crystal & symmetry & system & theory & remark & result \\
\hline
ZrPtCuSi2 & I-4m2, No. 119 & - & r2SCAN & - & elastic constant C11 254 GPa; elastic constant C12 120 GPa; elastic constant C13 140 GPa; elastic constant C33 313 GPa; elastic constant C44 91.3 GPa; elastic constant C66 79.7 GPa \\
RhIr5 & Cmmm, No. 65 & - & r2SCAN & - & bulk modulus B 363 GPa \\
BiNiIrO6 & P42nm, No. 102 & T = 600 K & r2SCAN+U & - & phonon frequency below which 50% of the heat is carried for a grain size of 100 nm 75 cm⁻¹; phonon frequency below which 90% of the heat is carried for a grain size of 100 nm 162 cm⁻¹ \\
Na4GaI5 & C2/m, No. 12 & - & PBEsol & - & static relative permittivity 10 \\
Sr2(CN2)Cl2 & C2/m, No. 12 & point defect N_i & r2SCAN with HSE06 band edges & - & zero-phonon transition energy for hole capture by the q = 0 defect 2.93 eV; Franck-Condon shift dFC for capture of a hole by a center of charge 0 1.20 eV; average phonon energy for hole capture in charge state 0 155 meV; classical barrier ΔEb for non-radiative hole capture in the 0 charge state 0.62 eV; emission peak energy for radiative hole capture in charge state 0 1.72 eV; full width at half maximum of the emission band at room temperature for hole capture at charge 0 1.02 eV \\
Lu3AlO6 & Cmc21, No. 36 & point defect Al_i & r2SCAN with HSE06 band edges & - & number of unpaired electrons in the +3 charge state 0.00; number of unpaired electrons in the +2 charge state 1; number of unpaired electrons in the +1 charge state 0.00; number of unpaired electrons in the 0 charge state 1 \\
Zr6Al2S & P21/c, No. 14 & - & r2SCAN & - & volume 21 Å³ per atom \\
Cs2ZrBi2 & Ibam & - & r2SCAN+rVV10 & - & modulus of the zirconium nuclear quadrupole coupling e²Qq/h 28.3 MHz; highest pure quadrupole resonance frequency of zirconium 8.48 MHz; bismuth electric field gradient (Vzz) 36.2 ×10²¹ V/m²; ηQ(Bi) 0.22; modulus of the bismuth nuclear quadrupole coupling e²Qq/h 370 MHz; highest pure quadrupole resonance frequency of bismuth 61.4 MHz \\
corundum (alumina) & - & nearest-neighbor Hf_Al–Si_Al pair & HSE06 & Hf_Al–Si_Al(-4) can rearrange into a lower defect; some electrons of Hf_Al–Si_Al(-4) may be the host's own; shallow levels aren't counted & lowest stable charge state q_min -4 e \\
Mn3Co3Si2 & R3m, No. 160 & - & r2SCAN & - & imaginary part of the interband dielectric function at 0.5 eV 30; imaginary part of the interband dielectric function at 0.75 eV 28; imaginary part of the interband dielectric function at 1 eV 20; imaginary part of the interband dielectric function at 1.25 eV 18; imaginary part of the interband dielectric function at 1.5 eV 19; imaginary part of the interband dielectric function at 2 eV 19 \\
Sr2Ca2Bi2Se & I4/mmm, No. 139 & holes & r2SCAN + SOC & The undoped crystal's own electrons and holes change the coefficient by 10 μV/K or more up to 10¹⁸ per cm³ at 900 K, and the second set's often at heavier doping and lower temperature too. Those values hang on the gap, and on giving electrons and holes the same relaxation time. r2SCAN usually makes a gap too narrow. HSE06 gives these bands a gap of 0.48 eV & thermopower S with 1e+18 carriers/cm³ at room temperature 327 μV K⁻¹; thermopower S with 1e+19 carriers/cm³ at room temperature 158 μV K⁻¹; thermopower S with 1e+20 carriers/cm³ at room temperature 70 μV K⁻¹ \\
GeAs2Te4 & R-3m, No. 166 & +2.4% (0001) biaxial strain, out-of-plane dimension fixed & LDA & - & minimum optical phonon frequency ω_min at the Γ point (imaginary modes negative) -61.95 cm⁻¹ \\
glassy In2O3-Ga2O3-WO3 (29.8 mol% Ga2O3 and 24.6 mol% WO3, balance In2O3) & - & - & r2SCAN+rVV10 & a learned potential made the glass & mass density 6.429 g/cm^3; E 92.279 GPa; average cation CN 5.287; mean bond distance 2.035 Å; energy of formation from the elements -1.946 eV per atom \\
Cs3ReO5 & Cmcm, No. 63 & - & r2SCAN & - & clamped-ion dielectric permittivity ε(∞) 3.13; ionic contribution to the dielectric constant 7.10; index of refraction 1.77; birefringence 0.115; optical reflectivity at photon energies below Eg 0.077; electronic polarizability αe 19.3 Å³ per formula unit \\
CrTiN2 & Cmcm & - & r2SCAN & - & net spin moment 0.0 Bohr magnetons per atom \\
cadmium sulfide (CdS) & R3m, No. 160 & free carriers (electrons) & r2SCAN + SOC & - & thermopower S with 1e+18 carriers/cm³ at room temperature -264 μV K⁻¹; thermopower S with 1e+19 carriers/cm³ at room temperature -100 μV K⁻¹; thermopower S with 1e+20 carriers/cm³ at room temperature -29 μV K⁻¹ \\